Y3Ir3Si (yttrium iridium silicide) (C2/m) by r²SCAN => Re(ε) at 633 nm -1.2, imaginary relative permittivity (2nk) at 633 nm 24
PdH (palladium hydride) (Fm-3m) by r²SCAN => 4d-projected electron count per Pd site in the occupied bands 9.4, mean energy of the filled palladium 4d states measured from the Fermi level -2.80 eV, 1s-projected electron count per H site in the occupied bands 1.1, mean energy of the filled hydrogen 1s states measured from the Fermi level -7.23 eV
Ag3AsF12 (P-1) by r²SCAN => modulus of rigidity 10.6 GPa, elastic modulus (E) 27.4 GPa, Poisson's ratio ν 0.29, crystal density 4.61 g/cm^3, bulk modulus under hydrostatic loading 19.1 GPa, universal anisotropy index A^U 5.1
BaIrRhC2 (barium iridium rhodium carbide) (I-4m2), using the BaIrRhB2 cell parameters by GGA-PBEsol (remark: doubtful) => c-axis resistivity–mean free path product 25.99 10⁻¹⁶ Ω m²
Ni2B (nickel boride) (I4/mcm), +2.4% uniaxial deformation along [001], cell otherwise fixed by HSE => lowest optical phonon frequency at Γ (imaginary shown as negative) 100.6 cm-1
CaAu5/GaN(0001) interface by r²SCAN => interface energy 0.80 J m-2
ScCu3Ge2 (C2/m) by r²SCAN => avg. Bader vol. (Sc) 11.1 Å³, avg. Bader vol. (Cu) 13.4 Å³, avg. Bader vol. (Ge) 18.4 Å³
PtZnSb (F-43m) by r²SCAN => nearest-neighbour Pt–Sb distance 2.68 Å, nearest-neighbour Pt–Zn distance 2.68 Å
Sc3GaN (scandium gallium nitride) (P63/mmc) by GGA-PBEsol => volume per atom 16.7 Å³ per atom
Cs3CdCl5 (cesium cadmium chloride) (I4/mcm), (110) facet, terminated by CsCl2 over Cs2Cd2Cl4, from the bulk band edges by r2SCAN+rVV10 => surface electron affinity χ 1.95 eV
Y2PtGe (yttrium platinum germanide) (P21/m) by r²SCAN => hyperbolic window width ΔE 0.00 eV, C*ab 11, CIE L* 77, colour coordinate a* -3, CIELAB yellow-blue coordinate b* 10, minimum ħω_p over polarizations 0.99 eV
ZrMo2N (zirconium molybdenum nitride) (P4/nmm) by r²SCAN => bulk modulus K 255 GPa